Calculated properties

Q: What does r2SCAN+rVV10 give for Ca1 Mg1 Se2 (No. 63)?
A: The mean Bader basin volume (Ca) is 13.4 Å³, the mean Bader basin volume (Mg) is 6.8 Å³ and the mean Bader basin volume (Se) is 40.2 Å³.

Task: estimate the r2SCAN+rVV10 result for Ca1 Na2 Se4 U1 (No. 10).
Answer: mean Bader basin volume (Na) 9.6 Å³, mean Bader basin volume (Ca) 13.7 Å³, mean Bader basin volume (U) 20.9 Å³ and mean Bader basin volume (Se) 38.2 Å³

Task: estimate the DFT (r2SCAN) result for Ca4 Cu1 Pt2 (No. 166).
Answer: mean Bader basin volume (Ca) 14.9 Å³, mean Bader basin volume (Pt) 42.5 Å³ and mean Bader basin volume (Cu) 23.7 Å³

Q: What does DFT (r2SCAN) give for Fe2 Ni1 P1 (No. 82)?
A: The mean Bader basin volume (Fe) is 10.8 Å³, the mean Bader basin volume (Ni) is 10.1 Å³ and the mean Bader basin volume (P) is 13.4 Å³.

Q: What does DFT (r2SCAN) give for Au2 Sn3 Y2 (No. 63)?
A: The mean Bader basin volume (Y) is 16.8 Å³, the mean Bader basin volume (Au) is 23.5 Å³ and the mean Bader basin volume (Sn) is 28.4 Å³.

Task: estimate the DFT (r2SCAN) result for Cu1 Mg1 Ni1 Ti1 (No. 216).
Answer: mean Bader basin volume (Mg) 5.2 Å³, mean Bader basin volume (Ti) 10.9 Å³, mean Bader basin volume (Ni) 20.2 Å³ and mean Bader basin volume (Cu) 19.1 Å³

Task: estimate the r2SCAN+rVV10 result for wurtzite indium phosphide.
Answer: mean Bader basin volume (In) 21.3 Å³ and mean Bader basin volume (P) 29.6 Å³

Q: What does r2SCAN+rVV10 give for NbI2Br2 (Immm)?
A: The mean Bader basin volume (Nb) is 14.2 Å³, the mean Bader basin volume (I) is 39.9 Å³ and the mean Bader basin volume (Br) is 34.4 Å³.

Q: What does DFT (r2SCAN) give for C1 Co2 La2 Si2 (No. 12)?
A: The mean Bader basin volume (La) is 21.4 Å³, the mean Bader basin volume (Co) is 14.0 Å³, the mean Bader basin volume (Si) is 20.3 Å³ and the mean Bader basin volume (C) is 12.8 Å³.

Q: What does r2SCAN+U+rVV10 give for VOCl (vanadium(III) oxychloride) (No. 59)?
A: The mean Bader basin volume (V) is 8.5 Å³, the mean Bader basin volume (O) is 12.1 Å³ and the mean Bader basin volume (Cl) is 28.6 Å³.

Task: estimate the DFT (r2SCAN) result for SnNbSe2 (P63/mmc).
Answer: mean Bader basin volume (Sn) 30.0 Å³, mean Bader basin volume (Nb) 14.2 Å³ and mean Bader basin volume (Se) 25.3 Å³

Q: What does r2SCAN+rVV10 give for Cs2Pt3USe6 (Fmmm)?
A: The mean Bader basin volume (Cs) is 37.0 Å³, the mean Bader basin volume (Pt) is 23.2 Å³, the mean Bader basin volume (U) is 19.7 Å³ and the mean Bader basin volume (Se) is 30.1 Å³.

Q: What does DFT (r2SCAN) give for YAsS (Pnma)?
A: The mean Bader basin volume (Y) is 14.3 Å³, the mean Bader basin volume (As) is 22.8 Å³ and the mean Bader basin volume (S) is 25.4 Å³.

Q: What does r2SCAN+rVV10 give for Sb1 Se2 (No. 166)?
A: The mean Bader basin volume (Sb) is 19.7 Å³ and the mean Bader basin volume (Se) is 30.2 Å³.

Q: What does DFT (r2SCAN) give for F7 Ir1 Li3 (No. 8)?
A: The mean Bader basin volume (Li) is 3.2 Å³, the mean Bader basin volume (Ir) is 12.2 Å³ and the mean Bader basin volume (F) is 16.0 Å³.

Q: What does DFT (r2SCAN) give for F6 Fr2 Hg1 (No. 225)?
A: The mean Bader basin volume (Fr) is 39.7 Å³, the mean Bader basin volume (Hg) is 13.6 Å³ and the mean Bader basin volume (F) is 17.0 Å³.